Calculated properties

According to a hydrogen-like model (on r²SCAN+rVV10's band mass), N incorporated on the O sublattice in Li$_{2}$NdCuOSeS (Pmmn) (remark: a hydrogen-like estimate; 4f levels left out) has a DD-RSH-CAM acceptor transition level of the defect relative to the valence band maximum of 0.05 eV and a min(E$_{T}$ − E$_{V}$, E$_{C}$ − E$_{T}$) for the deepest defect level in DD-RSH-CAM of 0.05 eV.